First-principles data

| compound | space group | case | theory | result |
|---|---|---|---|---|
| Ni₃TiCa₂As₄ | P-4m2 | - | r2SCAN | convex hull distance ΔE_hull 62 meV/atom; atomisation energy per atom 4.24 eV per atom; electronic density of states at the Fermi level N(EF) 0.39 per eV per atom; Sommerfeld parameter γ from the bare DOS at EF 9.2 mJ/(mol K²); ρ 5.87 g/cm^3 |
| AuP | Imma | - | r2SCAN | S_vib(50 K) 15.4 J/(mol K); S_vib(100 K) 31.6 J/(mol K); S_vib(200 K) 54.6 J/(mol K); S_vib(298 K) 71.0 J/(mol K); S_vib(600 K) 103.4 J/(mol K); S_vib(1000 K) 128.4 J/(mol K) |
| Al₅Co | P-3m1 | (10-10) facet, 12.1 Å thin film | PBEsol+DMFT | γ 12.276 mJ/(mol K²) |
| Ga₃NiCo₂ | P-3m1 | - | PBEsol+DMFT | γ 16.470 mJ/(mol K²) |
| CaF2-type Ga₂Pt | - | - | r2SCAN | S_vib(50 K) 17.7 J/(mol K); S_vib(100 K) 47.1 J/(mol K); S_vib(200 K) 90.6 J/(mol K); S_vib(298 K) 118.8 J/(mol K); S_vib(600 K) 170.1 J/(mol K); S_vib(1000 K) 207.9 J/(mol K) |
| Sn₂La₉Ca | P4/mmm | - | r2SCAN | convex hull distance ΔE_hull 52 meV/atom; atomisation energy per atom 3.99 eV per atom; electronic density of states at the Fermi level N(EF) 1.18 per eV per atom; Sommerfeld parameter γ from the bare DOS at EF 33.4 mJ/(mol K²); ρ 6.14 g/cm^3; formation energy with SOC -0.324 eV per atom |
| ScRhIrGa | Pmmm | - | r2SCAN | convex hull distance ΔE_hull 19 meV/atom; atomisation energy per atom 5.80 eV per atom; electronic density of states at the Fermi level N(EF) 0.13 per eV per atom; Sommerfeld parameter γ from the bare DOS at EF 1.20 mJ/(mol K²); ρ 11.41 g/cm^3; formation energy with SOC -0.926 eV per atom |
| AlZn₂Rh₄Mg | P4/mmm | - | r2SCAN | convex hull distance ΔE_hull 2 meV/atom; atomisation energy per atom 4.41 eV per atom; electronic density of states at the Fermi level N(EF) 0.37 per eV per atom; Sommerfeld parameter γ from the bare DOS at EF 6.96 mJ/(mol K²); ρ 9.08 g/cm^3 |